ErNiP [P63/mmc] by r2SCAN => DOS at EF 0.42 per eV per atom